Calculated properties

Cd3MgO4 (P-43m), lithium substitutional on cadmium (LiCd); r2SCAN with HSE06 band edges; no. of unpaired e⁻ (charge +1) 0.00; no. of unpaired e⁻ (charge 0) 1; no. of unpaired e⁻ (charge -1) 0.00
AlO3Sc perovskite (Pnma), scandium interstitial (Sc_i); r2SCAN with HSE06 band edges (remark: further charges may be stable); no. of unpaired e⁻ (charge +3) 0.00; no. of unpaired e⁻ (charge +2) 1; no. of unpaired e⁻ (charge +1) 0.00
AsGa, carbon interstitial defect (C_i); r2SCAN with HSE06 band edges; no. of unpaired e⁻ (charge +1) 1; no. of unpaired e⁻ (charge 0) 2; no. of unpaired e⁻ (charge -1) 1
rhombohedral BaCN2, nitrogen vacancy (VN); r2SCAN with HSE06 band edges (remark: further charges may be stable; By its imaginary polar vibration the perfect crystal would distort at 0 K, and these numbers are for the undistorted form); no. of unpaired e⁻ (charge +1) 0.00; no. of unpaired e⁻ (charge 0) 1
AlO4Ta (C2/m), tantalum vacancy (VTa); r2SCAN with HSE06 band edges; no. of unpaired e⁻ (charge -4) 1; no. of unpaired e⁻ (charge -5) 0.00
Sr3GeO (Pnma), N on Ge's site; r2SCAN+rVV10 with HSE06 band edges; no. of unpaired e⁻ (charge +1) 0.00; no. of unpaired e⁻ (charge 0) 1
Ac3Si2S8I (C2/c), Ac vacancy, site 8f at 0.2 0.38 0.68; r2SCAN+rVV10 with HSE06 band edges (remark: further charges may be stable); no. of unpaired e⁻ (charge +1) 0.00; no. of unpaired e⁻ (charge -1) 0.00; no. of unpaired e⁻ (charge -2) 1; no. of unpaired e⁻ (charge -3) 0.00
trirutile Bi2MgO6, bismuth vacancy (VBi); r2SCAN with HSE06 band edges (remark: further charges may be stable); no. of unpaired e⁻ (charge +3) 0.00; no. of unpaired e⁻ (charge +2) 1